Computed values

SnS6 (P-1) was studied in r2SCAN+rVV10, where its density equals 2.87 g/cm³, its energy above competing phases equals 21 meV/atom and its cohesive energy equals 3.33 eV/atom.

Within DFT-r2SCAN, Ti2NbZnC (P4/mmm) is found to have an elastic constant (C11) of 337 GPa, an elastic constant (C12) of 75.9 GPa, an elastic constant (C13) of 89.3 GPa, an elastic constant (C33) of 361 GPa, an elastic constant (C44) of 58.4 GPa and an elastic constant (C66) of 92.8 GPa.

CaMg5Pt2 (Immm) was studied in DFT-r2SCAN, where its states at the Fermi level per eV per atom of its element (Ca 3d) equals 0.55 and its states at the Fermi level per eV per atom of its element (Pt 5d) equals 0.18.

K2B2Se7 (C2/c) was studied in DFT-HSE06, where its theoretical least direct gap equals 2.85 eV and its theoretical band gap with spin-orbit coupling equals 2.70 eV.

Within r2SCAN+rVV10, NaBC6H3F5 (P21) is found to have a shear modulus of 5.8 GPa, a Young's modulus of 15.7 GPa, a Poisson ratio of 0.35, a density of 1.96 g/cm³, a hydrostatic bulk modulus of 15.9 GPa and a universal anisotropy index of 1.4.

SrIrTeO6 (P-31c) was studied in DFT-HSE06, where its sizes of the largest moments within atomic spheres (Ir) equals 0.49 μB and its sizes of the largest moments within atomic spheres (O) equals 0.11 μB.

The (100) surface of NiB4O7 (Cmcm) (ending in O over B, from the bulk band edges) was studied in r2SCAN+U, where its surface electron affinity equals 6.19 eV.

C38H20N4O2 (P-1) was studied in r2SCAN + SOC, where its valence spin splitting equals 0.00 meV, its valence spin splitting coefficient α equals 0.00 eV Å, its conduction spin splitting equals 0.00 meV and its conduction spin splitting coefficient α equals 0.00 eV Å.